Simulation summary

formula  symmetry  functional  result
intermetallic MnRh4Al3  Pmmm  DFT-r2SCAN  states at the Fermi level per eV per atom of its element (Mn 3d) 0.27; states at the Fermi level per eV per atom of its element (Rh 4d) 0.21; states at the Fermi level per eV per atom of its element (Al 3p) 0.091
cerium nickel silicide CeNi4Si  Cmmm  DFT-r2SCAN  states at the Fermi level per eV per atom of its element (Ce 5d) 0.65; states at the Fermi level per eV per atom of its element (Ce 4f) 1.42; states at the Fermi level per eV per atom of its element (Ni 3d) 0.45; states at the Fermi level per eV per atom of its element (Si 3p) 0.29
La3Ir3Zn2  Cmcm  DFT-r2SCAN  states at the Fermi level per eV per atom of its element (La 5d) 0.63; states at the Fermi level per eV per atom of its element (La 4f) 0.066; states at the Fermi level per eV per atom of its element (Ir 5d) 0.40; states at the Fermi level per eV per atom of its element (Zn 3d) 0.012
Sr2CuAuP2  P-6m2  DFT-r2SCAN  states at the Fermi level per eV per atom of its element (Sr 4d) 0.18; states at the Fermi level per eV per atom of its element (Cu 3d) 0.005; states at the Fermi level per eV per atom of its element (Au 5d) 0.028; states at the Fermi level per eV per atom of its element (P 3p) 0.050
PdCu3Al2  Fddd  DFT-r2SCAN  states at the Fermi level per eV per atom of its element (Pd 4d) 0.19; states at the Fermi level per eV per atom of its element (Cu 3d) 0.084; states at the Fermi level per eV per atom of its element (Al 3p) 0.33
silver mercury fluoride Ag6HgF12  R-3  DFT-r2SCAN  states at the Fermi level per eV per atom of its element (Ag 4d) 0.77; states at the Fermi level per eV per atom of its element (Hg 5d) 0.059; states at the Fermi level per eV per atom of its element (F 2p) 0.19
tantalum chromium boride TaCrB3  Cmcm  DFT-r2SCAN  states at the Fermi level per eV per atom of its element (Ta 5d) 0.43; states at the Fermi level per eV per atom of its element (Cr 3d) 1.16; states at the Fermi level per eV per atom of its element (B 2p) 0.079
intermetallic Mg3AuGa3  C2/m  DFT-r2SCAN  states at the Fermi level per eV per atom of its element (Au 5d) 0.062; states at the Fermi level per eV per atom of its element (Ga 4s) 0.051; states at the Fermi level per eV per atom of its element (Ga 4p) 0.41
intermetallic Ca4Mg3Zn2  C2/m  DFT-r2SCAN  states at the Fermi level per eV per atom of its element (Ca 3d) 0.78; states at the Fermi level per eV per atom of its element (Zn 3d) 0.006
lanthanum gold carbide La6Au2C  P2_1/c  DFT-r2SCAN  states at the Fermi level per eV per atom of its element (La 5d) 0.94; states at the Fermi level per eV per atom of its element (La 4f) 0.089; states at the Fermi level per eV per atom of its element (Au 5d) 0.061; states at the Fermi level per eV per atom of its element (C 2p) 0.21
intermetallic Nb6MnRu5  Immm  DFT-r2SCAN  states at the Fermi level per eV per atom of its element (Nb 4d) 0.91; states at the Fermi level per eV per atom of its element (Mn 3d) 0.56; states at the Fermi level per eV per atom of its element (Ru 4d) 0.55
intermetallic SrAu4In2Al  R-3m  DFT-r2SCAN  states at the Fermi level per eV per atom of its element (Sr 4d) 0.41; states at the Fermi level per eV per atom of its element (Au 5d) 0.067; states at the Fermi level per eV per atom of its element (In 5s) 0.095; states at the Fermi level per eV per atom of its element (In 5p) 0.34; states at the Fermi level per eV per atom of its element (Al 3p) 0.30
intermetallic HfTi2Al5  I4/mmm  DFT-r2SCAN  states at the Fermi level per eV per atom of its element (Hf 5d) 0.50; states at the Fermi level per eV per atom of its element (Ti 3d) 1.26; states at the Fermi level per eV per atom of its element (Al 3p) 0.17
Zr5Si3Sb  P6_3/mcm  DFT-r2SCAN  states at the Fermi level per eV per atom of its element (Zr 4d) 0.49; states at the Fermi level per eV per atom of its element (Si 3p) 0.089; states at the Fermi level per eV per atom of its element (Sb 5s) 0.010; states at the Fermi level per eV per atom of its element (Sb 5p) 0.15
intermetallic IrCuAg  P4/nmm  DFT-r2SCAN  states at the Fermi level per eV per atom of its element (Ir 5d) 0.66; states at the Fermi level per eV per atom of its element (Cu 3d) 0.14; states at the Fermi level per eV per atom of its element (Ag 4d) 0.031
intermetallic MnPt2Zn6  C2/m  DFT-r2SCAN  states at the Fermi level per eV per atom of its element (Mn 3d) 0.26; states at the Fermi level per eV per atom of its element (Pt 5d) 0.18; states at the Fermi level per eV per atom of its element (Zn 3d) 0.006